Calculated properties

## Y2N (space group #166)
r2SCAN+rVV10 results
Y 4d orbital occupancy per atom: 1.8
band center ε_4d − EF of occupied Y states: -2.07 eV
N 2p orbital occupancy per atom: 4.1
band center ε_2p − EF of occupied N states: -3.86 eV

## CaMnSi (space group P4/nmm)
HSE06 results
calculated minimum direct band gap: 0.47 eV

## Hg2(AsO4)F (space group C2/c), interstitial H
HSE06 results
(0/+1) level relative to the valence band maximum: 2.18 eV
donor ionization energy (0/+1): 0.03 eV

## BeZnSi2N4 (space group #82)
r²SCAN results
calculated density: 4.18 g/cm^3
decomposition energy (negative if stable): 51 meV atom⁻¹
E_coh: 5.35 eV per atom

## GaV3C (space group #63)
r2SCAN+DMFT at 600 K with a fixed double counting, paramagnetic results
band gap of the paramagnetic state from DMFT: 0.0 eV
m*/m_band (DMFT): 1.24
linear specific-heat coefficient γ (DMFT, per f.u.): 7.1 mJ/(mol K²)
DMFT instantaneous local magnetic moment: 1.8 μB
DMFT local moment m_loc on long timescales: 0.12 μB

## Co2La3CaO8 (space group #8)
r2SCAN+U and HSE06 results
elastic constant C44: 74.3 GPa
elastic constant C55: 75.4 GPa
elastic constant C66: 74.7 GPa
elastic constant C15: 3.0 GPa
elastic constant C25: -1.2 GPa
elastic constant C35: 4.0 GPa

## PaYS4 (space group #12)
r2SCAN+rVV10 results
rms atomic displacement of yttrium per Cartesian direction at 298 K: 0.119 angstrom
rms atomic displacement of protactinium per Cartesian direction at 298 K: 0.101 angstrom
rms atomic displacement of sulfur per Cartesian direction at 298 K: 0.112 angstrom

## amorphous W35Ni25P25B15
r²SCAN results
remark: a learned potential made the glass
harmonic lattice specific heat CV at 500 K: 0.265 J/g·K
harmonic lattice specific heat CV at 600 K: 0.270 J/g·K